Computed values

formula; symmetry; case; theory; remark; result
glassy Ge15Se85 (at.%); -; -; r²SCAN with HSE06's shift; "a learned potential made the glass; this method failed a lab check: Tauc gap, between like materials"; computed Tauc-plot optical bandgap 1.54 eV
orthorhombic AcAsO; Cmcm; -; DFT-HSE06; -; computed band gap 0.0 eV
Ti2FeZn3; P63/mmc; -; DFT-r2SCAN; -; "modulus of rigidity (G) 60 GPa; elastic modulus (E) 155 GPa"
LiPbCl3; Pm; -; SevenNet-0 (machine-learned potential); without LO-TO splitting; top zone-centre optical mode 321 cm⁻¹
LaMgZr2; P4mm; -; DFT-r2SCAN; -; interstitial electron count per f.u. 0.15
monoclinic intermetallic Ca2NiZn2; C2/m; -; DFT-r2SCAN; -; "volume-normalized absorption cross section of a small nanosphere in water (400–700 nm) 24 μm²/μm³; volume-normalized absorption cross section of a small nanosphere in water (700–1350 nm) 5.6 μm²/μm³"
rhombohedral intermetallic Ca2LaRh9; R-3m; -; DFT-r2SCAN; -; "volume-normalized absorption cross section of a small nanosphere in water (400–700 nm) 13 μm²/μm³; volume-normalized absorption cross section of a small nanosphere in water (700–1350 nm) 3.4 μm²/μm³"
triclinic Sr8ScV3O16 (strontium scandium vanadium oxide); P-1; -; r²SCAN+U; the magnetic order is undecided; "site magnetic moment (max.) 0.75 Bohr magnetons; saturation magnetization 0.06 T; energetic preference for ferromagnetism over the lowest-lying alternative ordering -1 meV per magnetic atom"
monoclinic La4BiSbTe2; P2/m; -; r²SCAN+rVV10; -; electronic density of states N(EF) with SO coupling 0.46 per eV per atom
monoclinic AlSbO4; P2/c; (0 1 0) facet; DFT-r2SCAN; -; γ_surf 1.6 J m-2
CuMnGaS3; P1; spins parallel; DFT-HSE06; -; magnetic moment per atom 0.8 μB per atom
CsRbIn2O2; Cm; (010) surface, 5.3 Å film; DFT-PBEsol; doubtful: the cells may differ in a second way, such as a distortion that only some of them made, so their differences needn't come from the stated change; computed lowest direct band-gap energy E_dir 0.593 eV